Computed values

## CaAgP3O9 [P-1], holes
HSE06+SOC results
remark: The holes are so heavy that they may hop rather than move in bands, which the calculation assumes
Seebeck coefficient at 900 K (doping 1e+18 per cm³): 770 μV/K
Seebeck coefficient at 900 K (doping 1e+19 per cm³): 572 μV/K
Seebeck coefficient at 900 K (doping 1e+20 per cm³): 373 μV/K
Seebeck coefficient at 900 K (doping 1e+21 per cm³): 170 μV/K

## rock-salt KCl [Fm-3m], electrons
HSE06+SOC results
Seebeck coefficient at 900 K (doping 1e+18 per cm³): -532 μV/K
Seebeck coefficient at 900 K (doping 1e+19 per cm³): -335 μV/K
Seebeck coefficient at 900 K (doping 1e+20 per cm³): -154 μV/K

## Al2 Mg2 S5 [P-3m1], n-type conduction
HSE06+SOC results
Seebeck coefficient at 900 K (doping 1e+18 per cm³): -694 μV/K
Seebeck coefficient at 900 K (doping 1e+19 per cm³): -496 μV/K
Seebeck coefficient at 900 K (doping 1e+20 per cm³): -300 μV/K
Seebeck coefficient at 900 K (doping 1e+21 per cm³): -121 μV/K

## ordered In₁.₅Ga₀.₅O₃ [Cmc2₁], mobile holes (h⁺)
HSE06+SOC results
Seebeck coefficient at 900 K (doping 1e+18 per cm³): 764 μV/K
Seebeck coefficient at 900 K (doping 1e+19 per cm³): 566 μV/K
Seebeck coefficient at 900 K (doping 1e+20 per cm³): 368 μV/K
Seebeck coefficient at 900 K (doping 1e+21 per cm³): 169 μV/K

## Ba2 S4 Si1 [P2₁/m], n-type conduction
r²SCAN+SOC results
Seebeck coefficient at 900 K (doping 1e+18 per cm³): -715 μV/K
Seebeck coefficient at 900 K (doping 1e+19 per cm³): -516 μV/K
Seebeck coefficient at 900 K (doping 1e+20 per cm³): -320 μV/K
Seebeck coefficient at 900 K (doping 1e+21 per cm³): -135 μV/K

## Sc2S3 [Fddd], holes
r²SCAN+SOC results
Seebeck coefficient at 900 K (doping 1e+18 per cm³): 680 μV/K
Seebeck coefficient at 900 K (doping 1e+19 per cm³): 486 μV/K
Seebeck coefficient at 900 K (doping 1e+20 per cm³): 292 μV/K
Seebeck coefficient at 900 K (doping 1e+21 per cm³): 121 μV/K

## Ba1 O2 [Cmce], n-type conduction
r²SCAN+SOC results
Seebeck coefficient at 900 K (doping 1e+18 per cm³): -799 μV/K
Seebeck coefficient at 900 K (doping 1e+19 per cm³): -601 μV/K
Seebeck coefficient at 900 K (doping 1e+20 per cm³): -402 μV/K
Seebeck coefficient at 900 K (doping 1e+21 per cm³): -201 μV/K

## BaBPO5 [P3221], holes
r²SCAN+SOC results
Seebeck coefficient at 900 K (doping 1e+18 per cm³): 730 μV/K
Seebeck coefficient at 900 K (doping 1e+19 per cm³): 532 μV/K
Seebeck coefficient at 900 K (doping 1e+20 per cm³): 333 μV/K
Seebeck coefficient at 900 K (doping 1e+21 per cm³): 132 μV/K

## Ba1 Lu2 O4 [Pnma], n-type conduction
r²SCAN+SOC results
Seebeck coefficient at 900 K (doping 1e+18 per cm³): -589 μV/K
Seebeck coefficient at 900 K (doping 1e+19 per cm³): -391 μV/K
Seebeck coefficient at 900 K (doping 1e+20 per cm³): -202 μV/K
Seebeck coefficient at 900 K (doping 1e+21 per cm³): -63 μV/K

## Ca1 H6 Ir1 Na1 [F-43m], n-type conduction
HSE06+SOC results
Seebeck coefficient at 900 K (doping 1e+18 per cm³): -649 μV/K
Seebeck coefficient at 900 K (doping 1e+19 per cm³): -451 μV/K
Seebeck coefficient at 900 K (doping 1e+20 per cm³): -257 μV/K
Seebeck coefficient at 900 K (doping 1e+21 per cm³): -95 μV/K

## Ga1 Mg1 N1 [P4/nmm], mobile holes (h⁺)
r²SCAN+SOC results
remark: The undoped crystal's own electrons and holes change the coefficient by 10 μV/K or more up to 10²¹ per cm³ at 300 K, up to 10²¹ at 600 K and up to 10²¹ at 900 K, and the second set's often at heavier doping and lower temperature too. Those values, of which some even have their sign reversed, hang on the overlap, and on giving electrons and holes the same relaxation time. r2SCAN can close a real gap
Seebeck coefficient at 900 K (doping 1e+18 per cm³): -6 μV/K
Seebeck coefficient at 900 K (doping 1e+19 per cm³): -6 μV/K
Seebeck coefficient at 900 K (doping 1e+20 per cm³): -6 μV/K
Seebeck coefficient at 900 K (doping 1e+21 per cm³): -6 μV/K

## O5 Se2 [P2₁/c], n-type conduction
HSE06+SOC results
Seebeck coefficient at 900 K (doping 1e+18 per cm³): -778 μV/K
Seebeck coefficient at 900 K (doping 1e+19 per cm³): -580 μV/K
Seebeck coefficient at 900 K (doping 1e+20 per cm³): -381 μV/K
Seebeck coefficient at 900 K (doping 1e+21 per cm³): -186 μV/K

## Br2 Pd1 Se6 [P-1], n-type conduction
r²SCAN+SOC results
remark: The undoped crystal's own electrons and holes change the coefficient by 10 μV/K or more up to 10¹⁹ per cm³ at 900 K, and the second set's often at heavier doping and lower temperature too. Those values hang on the gap, and on giving electrons and holes the same relaxation time. r2SCAN usually makes a gap too narrow. HSE06 gives these bands a gap of 1.60 eV
Seebeck coefficient at 900 K (doping 1e+18 per cm³): -342 μV/K
Seebeck coefficient at 900 K (doping 1e+19 per cm³): -529 μV/K
Seebeck coefficient at 900 K (doping 1e+20 per cm³): -350 μV/K
Seebeck coefficient at 900 K (doping 1e+21 per cm³): -149 μV/K

## sulvanite Cu₃VS₄, n-type conduction
r²SCAN+SOC results
remark: The undoped crystal's own electrons and holes change the coefficient by 10 μV/K or more up to 10¹⁹ per cm³ at 900 K, and the second set's often at heavier doping and lower temperature too. Those values hang on the gap, and on giving electrons and holes the same relaxation time. r2SCAN usually makes a gap too narrow. HSE06 gives these bands a gap of 2.01 eV
Seebeck coefficient at 900 K (doping 1e+18 per cm³): -106 μV/K
Seebeck coefficient at 900 K (doping 1e+19 per cm³): -607 μV/K
Seebeck coefficient at 900 K (doping 1e+20 per cm³): -426 μV/K
Seebeck coefficient at 900 K (doping 1e+21 per cm³): -232 μV/K

## O3 Te1 [Pnna], n-type conduction
r²SCAN+SOC results
Seebeck coefficient at 900 K (doping 1e+18 per cm³): -535 μV/K
Seebeck coefficient at 900 K (doping 1e+19 per cm³): -339 μV/K
Seebeck coefficient at 900 K (doping 1e+20 per cm³): -158 μV/K

## chopinite Mg₃(PO₄)₂ [P2₁/c], n-type conduction
HSE06+SOC results
Seebeck coefficient at 900 K (doping 1e+18 per cm³): -540 μV/K
Seebeck coefficient at 900 K (doping 1e+19 per cm³): -343 μV/K
Seebeck coefficient at 900 K (doping 1e+20 per cm³): -161 μV/K